Computed values

With r2SCAN+rVV10, we obtain for CsLiThBr6 in P-31c an E_above_hull of 54 meV/atom, a cohesive energy (E_coh) of 3.88 eV atom⁻¹, a D_calc of 3.94 g/cm^3 and a ΔE_f with SOC of -1.923 eV atom⁻¹.
Calculations on PbMoF5 in C2/c with r2SCAN+U yield an E_above_hull of 26 meV/atom, a D_calc of 5.34 g/cm^3 and a ΔE_f with SOC of -2.617 eV atom⁻¹.
Calculations on FeV2O6 in C2/m with r2SCAN+U yield an E_above_hull of 13 meV/atom and a D_calc of 4.13 g/cm^3.
Calculations on RbNaPbSe2 in C2/m with r2SCAN+rVV10 yield an E_above_hull of 87 meV/atom, a cohesive energy (E_coh) of 3.06 eV atom⁻¹, a D_calc of 4.39 g/cm^3 and a ΔE_f with SOC of -0.932 eV atom⁻¹.